r2SCAN meta-GGA predicts that LaY₉Sc₂ (P4/mmm) has an energy above the convex hull of 76 meV/atom, a cohesion energy of 4.01 eV atom⁻¹, a N(EF) of 1.18 per eV per atom, a γ_bare of 33.4 mJ/(mol K²) and a density of 4.39 g/cc.

r2SCAN meta-GGA gives Zr₃NiRu₂ (P4/mmm) an energy above the convex hull of 57 meV/atom, a cohesion energy of 6.29 eV atom⁻¹, a N(EF) of 0.38 per eV per atom, a γ_bare of 5.40 mJ/(mol K²) and a density of 8.69 g/cc.

r2SCAN+rVV10 predicts that Cs₄Au₆S₅ (P31m) has a vibrational entropy S_vib at T = 50 K of 190 J/(mol K), a vibrational entropy S_vib at T = 100 K of 358 J/(mol K), a vibrational entropy S_vib at T = 200 K of 570 J/(mol K), a vibrational entropy S_vib at T = 298 K of 708 J/(mol K), a vibrational entropy S_vib at T = 600 K of 961 J/(mol K) and a vibrational entropy S_vib at T = 1000 K of 1150 J/(mol K).

r2SCAN meta-GGA predicts that RbHf₂(PO₄)₃ (R3̄c) has a CV at 50 K of 67 J/(mol K), a CV at 100 K of 142 J/(mol K), a CV at 200 K of 241 J/(mol K), a CV at 298 K of 301 J/(mol K), a CV at 600 K of 389 J/(mol K) and a CV at 1000 K of 425 J/(mol K).

r2SCAN meta-GGA gives SrZr₅N₇ (Cmcm) an energy above the convex hull of 0.0 meV/atom, a cohesion energy of 6.70 eV atom⁻¹, a N(EF) of 0.13 per eV per atom, a γ_bare of 3.9 mJ/(mol K²) and a density of 6.19 g/cc.

PBEsol, quasi-harmonic to first order, at constant pressure, with the electrons' part, if any gives Ti₁₅Mn₈Co₈Ga (F4̄3m) a Cp at room temperature (PBEsol) of 736 J/(mol K).

r2SCAN, harmonic predicts that Co3P (P4/nmm) has a r2SCAN phonon entropy Sph(298 K) of 89.2 J/(mol K), a largest vibrational wavenumber at the Brillouin-zone centre (r2SCAN, LO shift omitted) of 448 cm^-1, a softest unstable phonon frequency calculated with the r2SCAN functional (negative, or 0 if there is none) of 0 cm^-1, a minimum optical phonon frequency at q = 0 (r2SCAN, imaginary given as negative) of 22 cm^-1, a mode-averaged phonon frequency ω_avg from the r2SCAN meta-GGA of 268 cm^-1 and a DFT-r2SCAN zero point energy of 49.8 meV/atom.

PBEsol+DMFT gives Zr₂TiSn (P4/mmm) an electronic specific-heat coefficient γ of 12.868 mJ/(mol K²).

r2SCAN+rVV10, harmonic predicts that CsNa₂CuAg₂Sb₂ (C2/m) has an edge wavenumber ratio ν_high/ν_low for the first gap in the r2SCAN lattice vibration spectrum (1 in the absence of a gap) of 1.09, a DFT-r2SCAN zero point energy of 19.4 meV/atom and a r2SCAN phonon entropy Sph(298 K) of 367.2 J/(mol K).

PBEsol+DMFT predicts that Zr₅NbAu₂ (P4̄m2) has an electronic specific-heat coefficient γ of 20.400 mJ/(mol K²).

r2SCAN+U predicts that KLiMnO2 (C2/m) has a CV at 50 K of 20.0 J/(mol K), a CV at 100 K of 48.5 J/(mol K), a CV at 200 K of 85.0 J/(mol K), a CV at 298 K of 102.0 J/(mol K), a CV at 600 K of 118.0 J/(mol K) and a CV at 1000 K of 122.5 J/(mol K).

PET-OMAD-S (machine-learned potential) predicts that Ca2SbI (R-3m) has a lowest zone-centre optic mode frequency (negative when imaginary) of 48.90 cm^-1, an isotropically averaged linear thermal expansion coefficient (TEC) at room temperature of 16.58 10⁻⁶/K, an in-plane (⊥ c) coefficient of linear thermal expansion at room temperature of 15.03 10⁻⁶/K, a CTE ∥ c at room temperature of 19.70 10⁻⁶/K, a Grüneisen γ(300 K) of 1.071 and a heat capacity at room temperature under constant pressure of 98.36 J/(mol K).